DFT results

With MACE-MPA-0 (machine-learned potential), we obtain for Ge₂ZrSiO₆ (Amm2, orthorhombic) a unit cell volume (20 atoms) of 268.5 Å³.

Calculations on V2C (P42/mnm) with DFT-r2SCAN yield a unit cell volume of 66.18 Å³, a number of atoms in the cell of 6 and a volume per atom of 11.03 Å³.

Calculations on DyPdGa (Pnma, orthorhombic) with DFT-r2SCAN yield a volume of the conventional unit cell (12 atoms) of 232.7 Å³.

With DFT-r2SCAN, we obtain for Zr₆MoBi₂ (P6̄2m, hexagonal) a unit-cell volume of 205.7 Å³ and a number of formula units Z of 1.